DFT results

At the HSE06 + spin-orbit coupling level, holes in Zn2Si2SbAs3 (space group C2) shows a Seebeck coefficient at 300 K (doping 1e+18 per cm³) of 389 μV/K, a Seebeck coefficient at 300 K (doping 1e+19 per cm³) of 218 μV/K, a Seebeck coefficient at 300 K (doping 1e+20 per cm³) of 98 μV/K and a Seebeck coefficient at 300 K (doping 1e+21 per cm³) of 39 μV/K.
According to HSE06 + spin-orbit coupling, electrons in Ba2Cu2ThS5 (space group C2/m) has a Seebeck coefficient at 300 K (doping 1e+18 per cm³) of -432 μV/K, a Seebeck coefficient at 300 K (doping 1e+19 per cm³) of -239 μV/K, a Seebeck coefficient at 300 K (doping 1e+20 per cm³) of -85 μV/K and a Seebeck coefficient at 300 K (doping 1e+21 per cm³) of -17 μV/K.
According to HSE06 + spin-orbit coupling, electrons in the conduction band of cubic Ca3Pb (space group Pm-3m) has a Seebeck coefficient at 300 K (doping 1e+18 per cm³) of -19 μV/K, a Seebeck coefficient at 300 K (doping 1e+19 per cm³) of -19 μV/K, a Seebeck coefficient at 300 K (doping 1e+20 per cm³) of -28 μV/K and a Seebeck coefficient at 300 K (doping 1e+21 per cm³) of -21 μV/K.
At the r²SCAN + spin-orbit coupling level, electrons in the conduction band of orthorhombic BaCaMgSb2 (space group Cmc21) (remark: The undoped crystal's own electrons and holes change the coefficient by 10 μV/K or more up to 10¹⁸ per cm³ at 600 K and up to 10¹⁹ at 900 K, and the second set's often at heavier doping and lower temperature too. Those values hang on the gap, and on giving electrons and holes the same relaxation time. r2SCAN usually makes a gap too narrow. HSE06 gives these bands a gap of 0.63 eV) shows a Seebeck coefficient at 300 K (doping 1e+18 per cm³) of -383 μV/K, a Seebeck coefficient at 300 K (doping 1e+19 per cm³) of -194 μV/K and a Seebeck coefficient at 300 K (doping 1e+20 per cm³) of -59 μV/K.